Calculated properties

formula & symmetry & functional & remark & result \\
\hline
HgF2 & Fm-3m & HSE06 & - & total magnetic moment 0.00 μB per formula unit \\
BaHfSe3 & P63/mmc & r2SCAN+U & - & total magnetization per formula unit 0.00 μ_B \\
ZnCrTi(PO4)3 & R3c, no. 161 & r2SCAN+U & the magnetic order is undecided & total spin moment 3.00 μB per formula unit \\
K2Na3SiP3 & Pnma, no. 62 & HSE06+D3 & - & net magnetic moment 0.00 μB/formula unit \\
Zn3RuO5 & Pmm2, no. 25 & r2SCAN & - & total spin moment per formula unit 0.02 μB \\
Cr2MnSb3 & P63/mcm & r2SCAN & - & net magnetic moment 10.11 μB per formula unit \\
VFeCoPd & Pmmm, no. 47 & r2SCAN & doubtful; another spin order may be lower & magnetic moment 1.81 μB per formula unit \\
Co2Al & P6_3/mmc, no. 194 & PBEsol & another spin order may be lower & magnetic moment 1.96 μB/formula unit \\
Pt5Al3 & Pbam, no. 55 & PBEsol & - & total magnetic moment per formula unit 0.00 μB \\
Rb2NaTi3F12 & P21/m & r2SCAN+U & - & total magnetization per formula unit 2.00 μ_B \\
BaCrF5 & P2_12_12_1, no. 19 & PBE+U & other calculations of this phase find no net moment & magnetic moment 3.00 μB/formula unit \\
Ni2Ge3O8 & R-3m, no. 166 & r2SCAN+U & - & magnetic moment 0.00 μB per formula unit \\